Simulation summary

* CdCN2 (R-3m), interstitial N: r2SCAN with HSE06 band edges number of singly occupied orbitals in the +1 charge state 0.00, number of singly occupied orbitals in the 0 charge state 1, number of singly occupied orbitals in the -1 charge state 0.00, number of singly occupied orbitals in the -2 charge state 1, number of singly occupied orbitals in the -3 charge state 0.00
* Sn9TiO20 (C2/m), fluorine incorporated on the oxygen sublattice (FO), 4i position, fractional coordinates 0.06, 0, 0.25: r2SCAN with HSE06 band edges (remark: further charges may be stable) number of singly occupied orbitals in the +1 charge state 0.00, number of singly occupied orbitals in the 0 charge state 1
* Zn4V2O9 (P21), V vacancy, site 2a at 0.14 0.17 0.0: r2SCAN with HSE06 band edges (remark: further charges may be stable) number of singly occupied orbitals in the +1 charge state 0.00, number of singly occupied orbitals in the 0 charge state 1, number of singly occupied orbitals in the -1 charge state 2, number of singly occupied orbitals in the -2 charge state 1, number of singly occupied orbitals in the -4 charge state 1, number of singly occupied orbitals in the -5 charge state 0.00
* RbLiHfS3 (Cmcm), Li on Rb's site: r2SCAN with HSE06 band edges number of singly occupied orbitals in the +1 charge state 1, number of singly occupied orbitals in the 0 charge state 0.00
* KNa2YSi6O15 (Imma), Na vacancy: r2SCAN with HSE06 band edges (remark: further charges may be stable) number of singly occupied orbitals in the 0 charge state 1, number of singly occupied orbitals in the -1 charge state 0.00
* antifluorite K2Te, potassium vacancy (VK): r2SCAN+rVV10 with HSE06 band edges (remark: further charges may be stable) number of singly occupied orbitals in the 0 charge state 1, number of singly occupied orbitals in the -1 charge state 0.00
* rutile TiO2 (P42/mnm), interstitial N: r2SCAN with HSE06 band edges number of singly occupied orbitals in the +3 charge state 0.00, number of singly occupied orbitals in the +2 charge state 1, number of singly occupied orbitals in the +1 charge state 0.00, number of singly occupied orbitals in the -1 charge state 0.00, number of singly occupied orbitals in the -3 charge state 0.00
* HfBa3F10 (Cmcm), tantalum incorporated on the hafnium sublattice (TaHf): r2SCAN with HSE06 band edges number of singly occupied orbitals in the +1 charge state 0.00, number of singly occupied orbitals in the 0 charge state 1
* cubic BaF2 (Fm-3m), interstitial copper (Cu(i)): r2SCAN with HSE06 band edges number of singly occupied orbitals in the +2 charge state 1, number of singly occupied orbitals in the +1 charge state 0.00, number of singly occupied orbitals in the 0 charge state 1, number of singly occupied orbitals in the -1 charge state 0.00
* GaS (R-3m), nitrogen incorporated on the sulfur sublattice (NS): r2SCAN+rVV10 with HSE06 band edges number of singly occupied orbitals in the 0 charge state 1, number of singly occupied orbitals in the -1 charge state 0.00
* RhSF (P3m1), Rh vacancy: r2SCAN+rVV10 with HSE06 band edges number of singly occupied orbitals in the -1 charge state 2, number of singly occupied orbitals in the -2 charge state 1
* WZ GaAs, gallium on the arsenic site (GaAs): r2SCAN with HSE06 band edges number of singly occupied orbitals in the -1 charge state 1, number of singly occupied orbitals in the -2 charge state 0.00
* In2Mg2Se5 (P-3m1), magnesium vacancy (VMg): r2SCAN+rVV10 with HSE06 band edges number of singly occupied orbitals in the +4 charge state 0.00, number of singly occupied orbitals in the +3 charge state 1, number of singly occupied orbitals in the +2 charge state 0.00, number of singly occupied orbitals in the 0 charge state 0.00, number of singly occupied orbitals in the -1 charge state 1, number of singly occupied orbitals in the -2 charge state 0.00
* Ti2BaO5 (Pnma), interstitial barium (Ba(i)): r2SCAN with HSE06 band edges (remark: further charges may be stable) number of singly occupied orbitals in the +2 charge state 0.00, number of singly occupied orbitals in the +1 charge state 1
* Cr4BiRbO14 (P21/c), interstitial bismuth (Bi(i)): r2SCAN with HSE06 band edges (remark: further charges may be stable) number of singly occupied orbitals in the +3 charge state 0.00, number of singly occupied orbitals in the +2 charge state 1, number of singly occupied orbitals in the +1 charge state 2, number of singly occupied orbitals in the 0 charge state 3
* CuBiS2 (Pnma), bismuth on the sulfur site (BiS), Wyckoff position 4c at (0.14, 0.25, 0.4): r2SCAN+rVV10 with HSE06 band edges (remark: further charges may be stable) number of singly occupied orbitals in the 0 charge state 1, number of singly occupied orbitals in the -1 charge state 0.00
* BaBPO5 (P3221), C on O's site, site 6c at 0.14 0.32 0.96: r2SCAN with HSE06 band edges number of singly occupied orbitals in the +2 charge state 0.00, number of singly occupied orbitals in the +1 charge state 1, number of singly occupied orbitals in the 0 charge state 0.00, number of singly occupied orbitals in the -1 charge state 1, number of singly occupied orbitals in the -2 charge state 0.00
* AgZnAsO4 (I-4), N on O's site: r2SCAN with HSE06 band edges number of singly occupied orbitals in the 0 charge state 1, number of singly occupied orbitals in the -1 charge state 0.00